First-principles data

Sc8Si3Te4Se [R-3m, no. 166] / r²SCAN / mean Bader charge (Sc): 1.59 e / mean Bader charge (Si): -1.99 e / mean Bader charge (Te): -1.32 e / mean Bader charge (Se): -1.48 e
Fe2LaSi [R-3m, no. 166] / r²SCAN (remark: metallic, and in good metals electrons carry most of the heat) / bulk over shear modulus: 2.34 / longitudinal sound speed: 4.95 km/s / transverse sound speed: 2.58 km/s / mean sound speed: 2.89 km/s / Debye temperature: 323 K / minimum lattice thermal conductivity: 0.79 W/(m K)
BaMg2(BO3)2 [P-1], (001) surface, ending in half a plane of Ba over O / r²SCAN / tensile surface stress averaged over directions: -0.6 N/m
SnCd2GeP4 [I-4, no. 82] / r²SCAN (remark: signs depend on the cell's orientation) / piezoelectric strain coefficient (d14): 2.5 pC/N / piezoelectric strain coefficient (d15): -0.4 pC/N / piezoelectric strain coefficient (d31): -0.4 pC/N / piezoelectric strain coefficient (d36): -0.6 pC/N
Sc2Co5InB2 [P4/mbm] / r²SCAN / plasma frequency: 1.46 eV / rms Fermi velocity: 1.73 ×10⁵ m/s / resistivity times mean free path: 43.7 ×10⁻¹⁶ Ω m² / lowest plasma frequency: 1.16 eV / highest plasma frequency: 1.92 eV / resistivity times mean free path along best axis: 28.3 ×10⁻¹⁶ Ω m²
Ca2SrO3 [P-3m1, no. 164], interstitial Ag atom / r2SCAN, against HSE06's band edges / defect's donor level, below the conduction-band bottom: 0.48 eV / defect's deepest level, from the nearer band edge: 0.53 eV
K2CoN2O4Cl2 [P-1, no. 2] / HSE06 / sizes of the largest moments within atomic spheres (Co): 2.62 μB
BaSr(SeO4)2 [R-3] / r²SCAN / quadrupole coupling size (Sr): 8.91 MHz / highest NQR line (Sr): 1.49 MHz / field gradient Vzz (Se): -0.93 ×10²¹ V/m² / field gradient's asymmetry (Se): 0.00
Ir2WTa [Pmma, no. 51] / r²SCAN / field gradient Vzz (W): 5.64 ×10²¹ V/m²
Mg3Rb2SiAs4 [C222, no. 21] / r2SCAN+rVV10 / energy above hull: 0.0 meV/atom / cohesive energy: 3.11 eV/atom / density: 3.58 g/cm³
Co6Zn2Sr12O25 [C2/m, no. 12] / r2SCAN+U / mean electron mass: 2.60 m_e
InBr3 [C2/m] / BEEF-vdW / calculated least direct gap: 2.47 eV
Li3RhH6 [Pnma] / r2SCAN + SOC / valence spin splitting: 0.00 meV / valence spin splitting coefficient α: 0.00 eV Å / conduction spin splitting: 0.00 meV / conduction spin splitting coefficient α: 0.00 eV Å
AmLiF4 [I4_1/a, no. 88] / HSE06 / calculated least direct gap: 3.90 eV
dinickel silicide [P-62m, no. 189], (10-10) facet, 11.1 Å thick film / HSE06 (remark: doubtful: it includes the strain energy of another functional's geometry) / surface energy: 2.3 J/m2
Nb3MnSe8 [R3m, no. 160], (0001) facet / r2SCAN+rVV10 / surface energy: 0.2 J/m2
AlPd6Fe2 [Fmmm, no. 69] / r²SCAN / states at the Fermi level: 0.47 per eV per atom
GaKRbF5 [Pmmm, no. 47] / PBEsol / calculated band gap: 5.7 eV
VCr2MnO8 [Cmmm, no. 65] / HSE06 / sizes of the largest moments within atomic spheres (Mn): 2.50 μB / sizes of the largest moments within atomic spheres (Cr): 2.10 μB / sizes of the largest moments within atomic spheres (V): 0.20 μB
Pd2SrBaP2 [P-3m1, no. 164] / r²SCAN / bulk modulus: 77 GPa
LuSI [Pmmn, no. 59] / r2SCAN+rVV10 / mean electron mass: 0.71 m_e
Zr5Sb3O [P6_3/mcm, no. 193], (10-12) facet / r²SCAN / work function: 3.6 eV
Sn3HfS3Se5 [P3m1, no. 156] / r2SCAN+rVV10 / lowest optical phonon at the zone centre (negative if imaginary): 14.76 cm⁻¹
V2TiO4 [Fd-3m, no. 227] / spin-polarised G0W0 from HSE06 / margin from the conduction edge up to the lowest empty d level by G0W0 from HSE06: 0.00 eV